crystal & symmetry & method & volume of the unit cell [Å³] & number of formula units Z \\
\hline
zinc germanium arsenide (ZnGeAs$_2$) & Aem2 & DFT-r2SCAN & 725.3 & 8 \\